| compound | space group | theory | result |
|---|---|---|---|
| trigonal LiMo$_{10}$N$_{12}$ | P$\bar{3}$1m | r²SCAN | net magnetic moment 0.00 μB per formula unit |
| trigonal LiTl$_{2}$CrCl$_{6}$ | P$\bar{3}$m1 | r²SCAN+U | net magnetic moment 0.00 μB/formula unit |
| triclinic P$_{4}$S$_{16}$ | P$\bar{1}$ | r²SCAN+D4 | total spin moment 0.00 μB/formula unit |
| orthorhombic VFeP | Pnma | r²SCAN | net magnetic moment per f.u. 0.00 μB |